* orthorhombic Pd2Sb (space group #36): r2SCAN+rVV10 unit cell volume (Z = 8) 415.9 Å³
* B3P2N (space group Cmcm): GFN1-xTB (tight binding) cell volume (24 atoms) 314.6 Å³
* tetragonal Hg3SnSeTe3 (space group #123): DFT-PBEsol cell volume V (Z = 1) 215.8 Å³
* tetragonal Y5Zr4Co4 (space group #87): DFT (r2SCAN) volume of the conventional unit cell (Z = 2) 582.1 Å³
* rhombohedral Yb2BiTe (space group #166): hybrid DFT (HSE06) cell volume V (hexagonal axes) 398.9 Å³, number of formula units Z 3
* rutile CrO2 (space group #136): vdW-DF-cx volume of the conventional unit cell (6 atoms) 56.16 Å³, volume per atom 9.360 Å³
* AgSbS2 (space group Pmmm): DFT-PBEsol conventional cell volume (Z = 1) 94.91 Å³
* trigonal Y4As2Te3 (space group #164): r2SCAN+rVV10 unit-cell volume 267.7 Å³, number of formula units Z 1, volume per atom 29.74 Å³
* monoclinic Rb2Cu2HfTe4 (space group #12): DFT (r2SCAN) volume of the conventional unit cell 537.4 Å³, number of atoms in the cell 18
* tetragonal Sc4AsS3 (space group #139): DFT-PBEsol volume of the unit cell (16 atoms) 284.3 Å³
* orthorhombic Sr2AuSi3 (space group #51): DFT (r2SCAN) cell volume 283.0 Å³, number of formula units Z 2
* Ca6HfSe5S3 (space group Fmm2): DFT (LDA) unit-cell volume (Z = 4) 1463 Å³, volume per atom 24.38 Å³
* tetragonal CoMnGaSe4 (space group #91): DFT (r2SCAN) unit cell volume (28 atoms) 575.4 Å³, volume per atom 20.55 Å³
* Pb6Hg2TeSSe6 (space group I4mm): DFT-PBEsol volume of the unit cell 873.9 Å³, number of formula units Z 2
* rhombohedral Fe2Co2Al7 (space group #166): DFT (r2SCAN) unit-cell volume (hexagonal axes) 491.7 Å³, number of atoms in the cell 33, volume per atom 14.90 Å³
* monoclinic KYCuBr6 (space group #5): r2SCAN+rVV10 unit cell volume 585.0 Å³, number of atoms in the cell 18
* trigonal WSiGe (space group #153): DFT (r2SCAN) conventional cell volume (Z = 3) 127.7 Å³, volume per atom 14.19 Å³
* cubic perovskite CaFeO3: r2SCAN+rVV10 volume of the conventional unit cell 52.12 Å³, number of atoms in the cell 5
* Ag4ZnS3 (space group Pm): r2SCAN+rVV10 unit cell volume (Z = 10) 1578 Å³, volume per atom 19.72 Å³
* A-Nd2O3: DFT-PBEsol cell volume V (5 atoms) 72.43 Å³, volume per atom 14.49 Å³
* Rb2BiSbO4 (space group C2): DFT (r2SCAN) cell volume V (16 atoms) 338.5 Å³
* cubic TaGe (space group #225): MACE-MPA-0 (machine-learned potential) volume of the conventional unit cell 143.2 Å³, number of atoms in the cell 8
* monoclinic Ba(O2)2 (space group #15): DFT (r2SCAN) unit cell volume (20 atoms) 289.0 Å³
* tetragonal MgTi2Si2 (space group #127): DFT (r2SCAN) cell volume V (10 atoms) 157.9 Å³
* zinc-blende HgSe (space group #216): PET-OMat-S (machine-learned potential) unit cell volume (8 atoms) 246.5 Å³
* Si2IBr (space group P3m1): r2SCAN+D4 unit cell volume 116.8 Å³, number of atoms in the cell 4, volume per atom 29.20 Å³
* Pb2SeS (space group P4/mmm): PET-OMAD-S (machine-learned potential) unit cell volume 108.4 Å³, number of formula units Z 1, volume per atom 27.11 Å³
* rhombohedral Cs2SrTe2O8 (space group #166): MS0 volume of the conventional unit cell (hexagonal axes, 39 atoms) 779.3 Å³
* cubic SrSnO3: AM05 unit-cell volume 67.35 Å³, number of atoms in the cell 5
* NiAlGe2 (space group P3m1): DFT (r2SCAN) unit cell volume (80 atoms) 1391 Å³
* tetragonal LiMgZnAlTe4 (space group #82): r2SCAN+rVV10 cell volume V 482.1 Å³, number of atoms in the cell 16
* beta-Sn3N4 (space group P63/m): DFT-PBE volume of the unit cell 240.0 Å³, number of formula units Z 2